DFT results

Task: estimate the r2SCAN result for hexagonal Co6HfLuB4 (P6/mmm).
Answer: crystal density 10.18 g/cm^3, energy relative to the most stable decomposition products 33 meV/atom, crystal binding energy relative to isolated atoms 5.78 eV/atom and DOS at the Fermi level 0.41 per eV per atom

Q: What does optB86b-vdW give for Y2CI2 (R-3m)?
A: The crystal density is 5.53 g/cm^3 and the energy relative to the most stable decomposition products is -2 meV/atom.

Q: What does r²SCAN+rVV10 give for tetragonal PdKH2 (P4/mmm)?
A: The crystal density is 4.42 g/cm^3, the energy relative to the most stable decomposition products is 33 meV/atom, the crystal binding energy relative to isolated atoms is 2.78 eV/atom and the DOS at the Fermi level is 0.11 per eV per atom.

Q: What does r²SCAN+rVV10 give for Mn2Sb3O10 (C2/m)?
A: The crystal density is 6.08 g/cm^3, the energy relative to the most stable decomposition products is 78 meV/atom and the crystal binding energy relative to isolated atoms is 4.64 eV/atom.

Q: What does r2SCAN give for tetragonal CoLiGe (P4/nmm)?
A: The crystal density is 5.25 g/cm^3, the energy relative to the most stable decomposition products is -4 meV/atom, the crystal binding energy relative to isolated atoms is 3.62 eV/atom and the DOS at the Fermi level is 0.28 per eV per atom.

Task: estimate the PBE+U result for cubic FeCs2F7 (Fm-3m).
Answer: crystal density 3.83 g/cm^3

As measured, TlAsS2 (lorandite, P21/c) has a density of 5.53 g/cm³ (calculated from cell, X-ray).
Q: What does r²SCAN+rVV10 give for TlAsS2 (Cc)?
A: The crystal density is 5.43 g/cm^3, the energy relative to the most stable decomposition products is 20 meV/atom and the crystal binding energy relative to isolated atoms is 3.20 eV/atom.

Task: estimate the r2SCAN result for LiMn2F6 (P21/c).
Answer: crystal density 3.73 g/cm^3, energy relative to the most stable decomposition products 1 meV/atom, crystal binding energy relative to isolated atoms 4.43 eV/atom and DOS at the Fermi level 0.13 per eV per atom

Task: estimate the r2SCAN result for cubic CdY3O (Pm-3m).
Answer: crystal density 6.02 g/cm^3, energy relative to the most stable decomposition products 1 meV/atom, crystal binding energy relative to isolated atoms 4.71 eV/atom and DOS at the Fermi level 0.39 per eV per atom

Q: What does r²SCAN+U give for orthorhombic FeMnLiO4 (Imma)?
A: The crystal density is 4.26 g/cm^3.

Q: What does r2SCAN give for monoclinic V2Li2O5 (C2/m)?
A: The crystal density is 3.82 g/cm^3, the energy relative to the most stable decomposition products is 77 meV/atom, the crystal binding energy relative to isolated atoms is 5.49 eV/atom and the DOS at the Fermi level is 0.22 per eV per atom.

In the lab, BaVS3 (hexagonal, P63/mmc) shows a density of 4.28 g/cm³ (X-ray diffraction).
Task: estimate the r2SCAN result for BaVS3 (P4/mmm).
Answer: crystal density 4.41 g/cm^3, crystal binding energy relative to isolated atoms 4.63 eV/atom and DOS at the Fermi level 0.60 per eV per atom

Task: estimate the PBEsol result for ScRhPdPb (I-4m2).
Answer: crystal density 11.14 g/cm^3 and DOS at the Fermi level 0.50 per eV per atom

Q: What does r2SCAN give for orthorhombic MnIrC3N3 (Cmcm)?
A: The crystal density is 4.72 g/cm^3, the crystal binding energy relative to isolated atoms is 5.90 eV/atom and the DOS at the Fermi level is 0.093 per eV per atom.

Q: What does r2SCAN give for tetragonal Al2Au2La (P4/nmm)?
A: The crystal density is 9.37 g/cm^3, the crystal binding energy relative to isolated atoms is 4.42 eV/atom and the DOS at the Fermi level is 0.54 per eV per atom.

Task: estimate the r2SCAN result for rhombohedral Ta2LuCsO7 (R3).
Answer: crystal density 5.59 g/cm^3, energy relative to the most stable decomposition products 135 meV/atom and crystal binding energy relative to isolated atoms 6.79 eV/atom

Q: What does r²SCAN+rVV10 give for monoclinic SnP2S7 (C2)?
A: The crystal density is 2.55 g/cm^3, the energy relative to the most stable decomposition products is 34 meV/atom and the crystal binding energy relative to isolated atoms is 3.51 eV/atom.

Task: estimate the r2SCAN result for hexagonal PtBaO3 (P6_3/mmc).
Answer: crystal density 8.76 g/cm^3, energy relative to the most stable decomposition products 84 meV/atom and crystal binding energy relative to isolated atoms 4.88 eV/atom

Q: What does r²SCAN+rVV10 give for trigonal Zr2CHF (P3m1)?
A: The crystal density is 5.93 g/cm^3, the energy relative to the most stable decomposition products is 82 meV/atom, the crystal binding energy relative to isolated atoms is 6.21 eV/atom and the DOS at the Fermi level is 0.13 per eV per atom.

Task: estimate the r²SCAN+U result for BaSmCo2O5 (P4/mmm).
Answer: crystal density 6.94 g/cm^3, energy relative to the most stable decomposition products 14 meV/atom and DOS at the Fermi level 0.11 per eV per atom

As measured, CuFeO2 (delafossite, R-3m) has a density of 5.41 g/cm³.
Q: What does r2SCAN give for CuFeO2 (Pna21)?
A: The crystal density is 5.44 g/cm^3, the energy relative to the most stable decomposition products is 99 meV/atom and the crystal binding energy relative to isolated atoms is 4.71 eV/atom.

Task: estimate the r2SCAN result for monoclinic NpAcLa2O8 (C2/c).
Answer: crystal density 7.91 g/cm^3, energy relative to the most stable decomposition products -15 meV/atom and crystal binding energy relative to isolated atoms 6.65 eV/atom

Q: What does r2SCAN give for rhombohedral W2BaRb2O8 (R-3m)?
A: The crystal density is 5.59 g/cm^3 and the crystal binding energy relative to isolated atoms is 5.85 eV/atom.

Task: estimate the r2SCAN result for orthorhombic Zn4IrCa (Cmcm) (no spin).
Answer: crystal density 7.60 g/cm^3, crystal binding energy relative to isolated atoms 2.79 eV/atom and DOS at the Fermi level 0.482 per eV per atom